Calculated properties

Al1 Li1 Sb1 Se2 Sr1 Yb1 (P6<sub>3</sub>/mmc) by DFT (r2SCAN) -> magnetic moment per formula unit 0.00 μB
Gd2VZnAs2O2 (P-4m2) by DFT (r2SCAN) -> net magnetic moment 2.97 μB/formula unit
C4 Ga1 Ti3 (Pm-3m) by DFT (r2SCAN) -> net moment 0.00 μB/formula unit
iron platinum (Amm2) by optPBE-vdW (remark: another spin order may be lower) -> net magnetic moment 3.24 μB per formula unit